DFT results

rock-salt ZrN; TM; unit cell volume 96.13 Å³; number of atoms in the cell 8; volume per atom 12.02 Å³
BaBF5 (P21); r²SCAN; unit cell volume (Z = 2) 189.3 Å³
CuCaBaN (Cmcm); r²SCAN; volume of the unit cell 375.1 Å³; number of formula units Z 4; volume per atom 23.44 Å³
ZrAuGa (F-43m); r²SCAN; cell volume (Z = 4) 245.8 Å³
wurtzite AlAs; r²SCAN; cell volume (4 atoms) 91.56 Å³
UNa2O4 (Cmmm); MACE-MPA-0 (machine-learned potential); unit cell volume (Z = 2) 229.9 Å³
Cs3Rb12GaBF4Br9Cl6 (R3m); r²SCAN+rVV10; unit cell volume (hexagonal axes) 3806 Å³; number of atoms in the cell 108; volume per atom 35.24 Å³
In3AuSb2Te2 (P-4m2); optB86b-vdW; conventional cell volume (8 atoms) 277.0 Å³; volume per atom 34.63 Å³